Experimentally, Zn (P63/mmc) has a longitudinal speed of sound of 4170 m/s (298 K, rolled), a transverse speed of sound of 2.44 km/s (298 K) and a Debye temperature of 327 K (low-temperature value). revTPSS gives hcp zinc in P6$_{3}$/mmc a longitudinal speed of sound of 4.37 km/s, a transverse speed of sound of 2.30 km/s and a Debye temperature of 316 K.
r²SCAN+rVV10 predicts that amorphous silicon magnesium boron oxynitride (Si$_{0.59}$Mg$_{0.27}$B$_{0.14}$O$_{0.601}$N$_{0.706}$) (remark: a learned potential made the glass) has a longitudinal speed of sound of 8.05 km/s and a transverse speed of sound of 4.55 km/s.